According to r²SCAN+U, CrVO3 (space group R-3) (at 300 K) has a phonon frequency below which 50% of the heat is carried for a grain size of 100 nm of 164 1/cm and a phonon frequency below which 90% of the heat is carried for a grain size of 100 nm of 304 1/cm.
At the r2SCAN level, FeSi-type CrSi shows a CIELAB lightness of 75, a colour parameter a* of 0.00, a color parameter b* of 0.00 and a chroma (C*ab) of 0.00.
According to r2SCAN, Co2Ta9S6 (space group #189) has an EFG Vzz (Co) of 2.54 ×10²¹ V/m², an EFG asymmetry parameter η at the Co site of 0.27, an absolute value of the nuclear quadrupole coupling constant of cobalt of 25.8 MHz and a highest zero-field quadrupole resonance frequency of the Co nuclei of 5.49 MHz.
According to r2SCAN, Dy3WO6(BO3) (space group #173) (at 300 K) has a κL along a in a single 100 nm grain of 1.8 W m-1 K-1, a single-grain lattice thermal conductivity κl (b axis, 100 nm grain) of 1.8 W m-1 K-1 and a c-axis κph within one 100 nm crystallite of 2.5 W m-1 K-1.
According to r2SCAN, AgAlSiS4 (space group #82) (+0.5% biaxial strain in the (001) plane) has a cell volume per atom of 22 Å³ per atom.
At the r²SCAN+rVV10 level, tribasic lead sulfate (Pb4O2(SO4)(OH)2) shows a me* of 0.89 mₑ.
At the r²SCAN+rVV10 level, K2SnAs2S6 (space group #147) (at 300 K) shows a third-order force as a percentage of the second-order force for classical thermal displacements of 19, a Γ_4ph as a percentage of Γ_total for heat-carrying phonons of 16 and a 100 × κC/(κP + κC) of 13.
At the r2SCAN level, Mg2NiRuSb2 (space group #72) shows an absolute value of the nuclear quadrupole coupling constant of nickel of 5.39 MHz, a highest zero-field quadrupole resonance frequency of the Ni nuclei of 3.02 MHz, an EFG Vzz (Ru) of 2.97 ×10²¹ V/m², an EFG asymmetry parameter η at the Ru site of 0.87, an absolute value of the nuclear quadrupole coupling constant of ruthenium of 33.1 MHz and a highest zero-field quadrupole resonance frequency of the Ru nuclei of 8.93 MHz.
According to r2SCAN, Hf2Ni2Pd (space group #127) has an unscreened Drude plasma energy of 3.75 eV, a lowest bare plasma energy over all polarisations of 3.34 eV, a lowest plasmon frequency of 10.76 eV, a LSPR quality factor −ε′/ε″ (λ = 633 nm) of 0.10, a solar absorptance of an opaque sample of 42 % and a visible transmittance T_vis at a film thickness of 10 nm of 28 %.
According to r2SCAN, Hf3ZrN (space group #71) has a formation energy from the elements of -0.7 eV/atom.
According to r²SCAN+rVV10, C10H22Cl4N2Pd (space group #14) has an effective electron mass in the c direction of 10 mₑ, an electron effective mass along b of 14 mₑ and an electron effective mass along a of 48 mₑ.
According to r2SCAN, Ti6NiRh5 (space group #71) has a formation energy from the elements of -0.7 eV/atom.
At the r2SCAN level, Am3Si2B6O16 (space group #2) shows an atomization energy per atom of 6.49 eV/atom, a volumetric mass density of 6.35 g/cm^3 and a formation energy with SOC of -2.803 eV/atom.
According to G0W0@HSE06, Mn4RhS8 (space group #12) (start: HSE06) has a CBM spin splitting ΔE_CBM (G₀W₀/HSE06) of 0.00 eV and a VBM spin splitting (G0W0, HSE06 starting point) of 0.00 eV.
According to r2SCAN, anatase TiO2 (space group I41/amd) has an average second-order on-site IFC of Ti atoms of 319 N/m and an average second-order on-site IFC of O atoms of 217 N/m.
According to r2SCAN, CaLa2Ga (space group #63) has an EFG Vzz (Ca) of 2.00 ×10²¹ V/m², an EFG asymmetry parameter η at the Ca site of 0.08, an absolute value of the nuclear quadrupole coupling constant of calcium of 1.97 MHz, a highest zero-field quadrupole resonance frequency of the Ca nuclei of 0.422 MHz, an EFG Vzz (La) of 6.24 ×10²¹ V/m² and an EFG asymmetry parameter η at the La site of 0.28.
At the r²SCAN+rVV10 level, MgTe (space group #194) shows a ΔE(VB1–VB2) of 0.00 eV.
At the r²SCAN+U level, PbNpF6 (space group Fm-3m) shows a site-resolved magnetic moment (Np) of 2.59 μ_B.
At the r2SCAN level, La3Ni4Ge2 (space group #12) shows a Fermi-level density of states of 0.77 per eV per atom.
According to r2SCAN, IrPt4Cu3 (space group #139) has an ε′(633 nm) of -18 and an imaginary permittivity ε″ at 633 nm of 27.
Experiment gives Xe (solid, Fm-3m) at ambient pressure an exciton binding energy of 1 eV (single crystal, n=1 Frenkel exciton) and a refractive index of 1.443 (at 546.1 nm, solid at the triple point). According to HSE06+BSE, Xe (space group #229) (at 1.5 GPa) has an exciton binding energy (lowest direct state) of 0.882 eV, a spectral position of the lowest-energy bright exciton of 6.592 eV and an index of refraction at 589 nm (excitons included) of 1.765.
According to HSE06, an O dopant on an As site (O_As) in CdIn4As4Se (space group #160) (site 3a at 0 0 0.05) has an ε(+/0) − Ev of 0.43 eV and an Ec − ε(+/0) of 0.00 eV.
At the r²SCAN+D3(BJ) level, C4H9NO2Se (space group P-1) (at 6 GPa) shows a distance from C to its farthest first-shell neighbor of 1.256 Å and a volume change of -17.09 %.
At the r²SCAN+rVV10 level, KCdGeAs2 (space group #2) shows a me* (DOS) of 0.64 mₑ, a Nc at 300 K of 1.3e+19 per cm³, an energy difference between the first and second conduction bands of 0.38 eV, a hole eff. mass of 0.90 mₑ, a hole density-of-states effective mass of 2.5 mₑ and an effective density of states for holes at T = 300 K of 9.8e+19 per cm³.
At the HSE06 level, Fe6WO12 (space group #148) shows a computed lowest direct bandgap of 3.28 eV, a volumetric mass density of 6.07 g/cm^3 and a decomposition energy (negative if stable) of 71 meV atom⁻¹.
At the r2SCAN level, Ba4ZrO6 (space group R-3c) shows an rms vibrational amplitude of barium along a single axis at T = 298 K of 0.097 Å, an rms vibrational amplitude of zirconium along a single axis at T = 298 K of 0.072 Å and an rms vibrational amplitude of oxygen along a single axis at T = 298 K of 0.101 Å.
According to HSE06+BSE, Rb2TlPO4 (space group #121) has an exciton binding energy (lowest direct state) of 1.203 eV, a spectral position of the lowest-energy bright exciton of 3.253 eV and an index of refraction at 589 nm (excitons included) of 1.947.
At the HSE06 level, BaRu2SiP (space group I4mm) shows a formation energy from the elements of -0.9 eV/atom.
At the r²SCAN+rVV10 level, NbSeS (space group #160) shows a sliding energy barrier of 2.03 meV/Å^2 and an interlayer slip barrier (harder-to-shear interface if there are two) of 2.03 meV/Å^2.
According to r²SCAN+rVV10, Y2BiSb (space group #141) has a small-sphere absorption in water over the 400–700 nm range of 12 μm²/μm³ and a small-sphere absorption in water over the 700–1350 nm range of 4.2 μm²/μm³.
According to HSE06, a Sb dopant on a Ge site (Sb_Ge) in Ag2GeS3 (space group #36) has an ε(+/0) − Ev of 0.69 eV, an Ec − ε(+/0) of 0.95 eV, an ε(0/-) − Ev of 0.97 eV and an Ec − ε(0/-) of 0.66 eV.
At the r²SCAN and r²SCAN+rVV10 level, BiBr3 (space group #12) shows a high-frequency relative permittivity of 4.55, an ionic dielectric constant ε_ion of 7.02, a refractive index (RI) of 2.13, an optical anisotropy Δn of 0.248, a reflectivity below the band gap of 0.131 and an electronic contribution to the polarizability of 18.3 Å³ per formula unit.